DFT results

With DFT-r2SCAN, we obtain for MoRu₇ in P-6m2 a ρλ product along the least favorable axis of 8.48 ×10⁻¹⁶ Ω m².

With DFT-r2SCAN, we obtain for Fe6IrGe in P4/mmm a ρλ product along the least favorable axis of 11.7 ×10⁻¹⁶ Ω m² and a degree of spin polarization of the current of 65 %.

With DFT-r2SCAN, we obtain for Ba₂PdSi in Amm2 a ρλ product along the least favorable axis of 119 ×10⁻¹⁶ Ω m².

Calculations on Co₂Fe in Cmcm with DFT-r2SCAN yield a ρλ product along the least favorable axis of 8.42 ×10⁻¹⁶ Ω m² and a degree of spin polarization of the current of 61 %.

With DFT-r2SCAN, we obtain for Sc8Zr4In in C2/m a ρλ product along the least favorable axis of 38.5 ×10⁻¹⁶ Ω m² and a degree of spin polarization of the current of -3 %.

Calculations on MgS₄Y₈ in I4/m with r2SCAN+rVV10 yield a ρλ product along the least favorable axis of 33.4 ×10⁻¹⁶ Ω m².

With r2SCAN+rVV10, we obtain for Cu₂SbSe₃ in C2/m a ρλ product along the least favorable axis of 58.2 ×10⁻¹⁶ Ω m².

Calculations on Cu₃La₄Pt in Pmm2 with DFT-r2SCAN yield a ρλ product along the least favorable axis of 22.9 ×10⁻¹⁶ Ω m² and a degree of spin polarization of the current of -12 %.